Calculated properties

[DFT (r2SCAN)] CaGe4O9 (space group C2): volume of the unit cell = 339.3 Å³, number of atoms in the cell = 28, volume per atom = 12.12 Å³
[DFT (PBE)] monoclinic Sn4Cu3Au (space group C2/m, no. 12): volume of the unit cell (Z = 2) = 333.4 Å³
[DFT (r2SCAN)] monoclinic Pt2ScLaGe2 (space group C2/m, no. 12): volume of the unit cell (12 atoms) = 238.7 Å³
[LAK] wurtzite aluminum arsenide (space group P63mc, no. 186): volume of the unit cell = 94.20 Å³, number of formula units Z = 2
[SevenNet-0+D3(BJ) (machine-learned potential)] trigonal MgSr2BaSi2O8 (space group P-3m1, no. 164): volume of the unit cell = 185.2 Å³, number of formula units Z = 1
[rev-vdW-DF2] rhombohedral Bi2SrSe4 (space group R-3m, no. 166): volume of the unit cell (hexagonal axes, Z = 3) = 620.3 Å³
[HISS] monoclinic NiCo2Si3P6 (space group C2, no. 5): volume of the unit cell = 387.3 Å³, number of formula units Z = 2
[hybrid DFT (HSE06)] trigonal Au4Ge4Bi3Sb (space group P3m1, no. 156): volume of the unit cell (Z = 1) = 277.1 Å³
[PBE+U] rhombohedral Zn3Ni3MgO8 (space group R-3m, no. 166): volume of the unit cell (hexagonal axes, 45 atoms) = 449.6 Å³
[DFT (PBEsol)] cubic Ni2Y (space group Fd-3m, no. 227): volume of the unit cell (Z = 8) = 353.0 Å³
[GFN1-xTB (tight binding)] hexagonal ReMo3S8 (space group P-6m2, no. 187) (remark: doubtful: it relaxed to a cell whose proportions differ from the given one's by over 8%): volume of the unit cell = 213.0 Å³, number of formula units Z = 1
[DFT (PBEsol)] Ta2Co (space group I4/mcm): volume of the unit cell = 180.7 Å³, number of formula units Z = 4
[DFT (PBEsol)] NiAs-type NbS (space group P63/mmc): volume of the unit cell = 60.40 Å³, number of atoms in the cell = 4, volume per atom = 15.10 Å³
[PBE0] hexagonal Au2Nb (space group P6/mmm, no. 191): volume of the unit cell (3 atoms) = 51.21 Å³
[r2SCAN+rVV10] monoclinic AuAgBaSiTe4 (space group C2, no. 5): volume of the unit cell (Z = 2) = 511.4 Å³
[DFT (r2SCAN)] monoclinic aluminum tantalate (space group P2/c, no. 13): volume of the unit cell = 120.5 Å³, number of atoms in the cell = 12
[PET-OMAD-S (machine-learned potential)] LaY2In3Se6 (space group C2/m): volume of the unit cell = 676.6 Å³, number of formula units Z = 2
[DFT (r2SCAN)] orthorhombic Al4Ni2GdCa (space group Amm2, no. 38): volume of the unit cell (Z = 2) = 292.0 Å³, volume per atom = 18.25 Å³
[r2SCAN+rVV10] orthorhombic samarium(III) bromide (space group Cmcm, no. 63): volume of the unit cell (Z = 4) = 466.4 Å³
[MS-PBEl] tetragonal InSrBa2C (space group P4/mmm, no. 123): volume of the unit cell = 177.3 Å³, number of formula units Z = 1
[DFT (r2SCAN)] Cr2N (space group P42/mnm): volume of the unit cell = 57.82 Å³, number of formula units Z = 2
[DFT (r2SCAN)] hexagonal InNbTaC (space group P-6m2, no. 187): volume of the unit cell (8 atoms) = 125.4 Å³
[hybrid DFT (HSE06)] orthorhombic RhMoV6 (space group Cmmm, no. 65): volume of the unit cell = 212.2 Å³, number of formula units Z = 2, volume per atom = 13.26 Å³
[vdW-DF2] cubic SrBaSi (space group F-43m, no. 216): volume of the unit cell = 503.9 Å³, number of formula units Z = 4